Calculated properties

| Formula | Space group | Method | Result |
|---|---|---|---|
| Bi₂STeBr₂ | No. 156 | HSE06+D3 | volume of the unit cell (Z = 1) 198.3 Å³ |
| Pb3ZrTi2O9 | Pmm2 | PET-OMat-S+D3(BJ) (machine-learned potential) | volume of the unit cell 203.1 Å³; number of formula units Z 1 |